- F6KRbZr (P-31c): DFT-r2SCAN electric field gradient V_zz at F 2.11 ×10²¹ V/m², η of the EFG at F 0.23
- In5Sb3SnTe (P1), -3.6% uniaxial strain along [010]: DFT-PBEsol strain energy E_s 6.729 meV/atom, uniaxial normal stress (compression negative) -1.703 GPa
- EuGe2-type calcium disilicide (P-3m1): isotropic Eliashberg theory in r²SCAN T_c (iso. Eliashberg, r2SCAN) 0.0 K; vs expt.: CaSi2 (Cc type, tetragonal): superconducting temperature = 1.58 K
- LaHfSe3 (C2/m): r²SCAN+rVV10 density of states at the Fermi energy 0.35 per eV per atom
- CaPb4Se5 (I4/m), temperature: 600, bands: hse06, carriers: holes, doping: 19: strained cells' stresses (r²SCAN+rVV10) longitudinal elastic constant supplied to AMSET 94 GPa
- Fe7Ga (I4/mmm): DFT-r2SCAN slope of ln(magnetic moment) vs. ln(volume) 0.69, bulk modulus under hydrostatic loading 165 GPa
- Cr2InTe8V2 (Imm2): r²SCAN+rVV10 magnitude of the Cr quadrupole coupling constant 4.33 MHz, Cr NQR frequency ν_NQR (highest line) 2.22 MHz, electric field gradient V_zz at V 1.50 ×10²¹ V/m², η of the EFG at V 0.21, magnitude of the V quadrupole coupling constant 1.88 MHz, V NQR frequency ν_NQR (highest line) 0.402 MHz
- Mn2Pd9W (P4/mmm): DFT-r2SCAN shortest Pd–Pd bond length 2.71 Å, closest W–Pd contact distance 2.71 Å, closest Mn–Pd contact distance 2.73 Å